[r2SCAN] hexagonal Zr₆MnGa₂ [P6̄2m]: largest spin moment within a sphere = 2.43 μB
[r²SCAN+rVV10] rhombohedral Cu₃TaTe₃S [R3m]: field gradient Vzz (Cu) = -1.75 ×10²¹ V/m², field gradient's asymmetry (Cu) = 0.10, quadrupole coupling size (Cu) = 9.31 MHz, highest NQR line (Cu) = 4.66 MHz, field gradient Vzz (Ta) = -6.05 ×10²¹ V/m², field gradient's asymmetry (Ta) = 0.00
[r²SCAN+rVV10 with HSE06 band edges] monoclinic Ba₃SnP₃ [P2₁/c], Vac_P, site 4e at 0.34 0.03 0.08, in the growth that favours it most: formation energy with Fermi level in mid gap = 0.81 eV
[r²SCAN+rVV10] tetragonal CaY₂O₂ [I4/mmm]: absorption of a small sphere in water (400 to 700 nm) = 39 μm²/μm³, absorption of a small sphere in water (700 to 1350 nm) = 23 μm²/μm³
[r²SCAN+rVV10] Rb5NbS4F2 [Amm2]: electrons per atom (filled shells, F 2p) = 5.9, band centre from the valence band top (filled shells, F 2p) = -2.56 eV
[HSE06] tetragonal copper aluminum sulfide [P4̄m2], Gd_Cu (remark: further charges may be stable; 4f levels left out): transition level above valence band (+2/0) = 1.65 eV, transition level below conduction band (+2/0) = 1.11 eV, transition level above valence band (0/-2) = 2.60 eV, transition level below conduction band (0/-2) = 0.16 eV
[HSE06] tetragonal MgFeAlO₄ [P4₁22]: calculated band gap = 3.39 eV
[r2SCAN] tetragonal PdNi₂Al [P4/mmm], -0.5% uniaxial strain along [001]: mean transverse strain = 0.184 %